Simulation summary

crystal & space group & theory & remark & result \\
\hline
Ir$_3$Pt$_2$Ni & C2/m & r2SCAN+rVV10 & - & volume of the unit cell (12 atoms) 166.7 Å³ \\
MoTi$_5$C$_4$Si$_2$ & P3m1 & r²SCAN & - & volume of the unit cell 143.1 Å³; number of formula units Z 1 \\
Mg$_5$Zn$_3$S$_7$Se & P3m1 & PET-OMat-S (machine-learned potential) & - & volume of the unit cell 359.1 Å³; number of atoms in the cell 16 \\
AgCuHgSnSe$_4$ & C2 & r²SCAN & - & volume of the unit cell 422.3 Å³; number of formula units Z 2; volume per atom 26.39 Å³ \\
Na2UNp2S6 & C2/m & r2SCAN+rVV10 & - & volume of the unit cell (22 atoms) 557.3 Å³ \\
HfTaVN$_3$ & P3m1 & r²SCAN & - & volume of the unit cell 61.95 Å³; number of formula units Z 1 \\
NaCa15Ir8Ta8O48 & P1 & r²SCAN & - & volume of the unit cell (Z = 1) 942.4 Å³ \\
MnFe2Co & Pmm2 & MEAM (force field) & - & volume of the unit cell 92.90 Å³; number of atoms in the cell 8 \\
GeO$_2$ & I-4m2 & PBEsol+D3(BJ) & - & volume of the unit cell 397.2 Å³; number of atoms in the cell 24 \\
wurtzite-kesterite Ag$_2$ZnSiS$_4$ & - & r2SCAN-L & - & volume of the unit cell (16 atoms) 335.5 Å³ \\
Tl$_4$SeS$_2$ & Cmcm & r2SCAN+rVV10 & - & volume of the unit cell (28 atoms) 821.0 Å³ \\
BaLaFeNbO$_6$ & I-4 & MS2 & doubtful & volume of the unit cell (20 atoms) 250.5 Å³ \\
Y$_2$Ni$_2$Cu & C2/c & r²SCAN & - & volume of the unit cell 355.8 Å³; number of formula units Z 4 \\
Na6GeS & P-6m2 & GGA-PBEsol & - & volume of the unit cell 201.8 Å³; number of formula units Z 1 \\
Ti$_4$Co$_3$ & P6$_3$/m & SevenNet-0 (machine-learned potential) & - & volume of the unit cell (Z = 2) 193.5 Å³ \\
Eu$_3$(PO$_4$)$_2$ & R-3m & r²SCAN & - & volume of the unit cell (hexagonal axes) 496.9 Å³; number of formula units Z 3; volume per atom 12.74 Å³ \\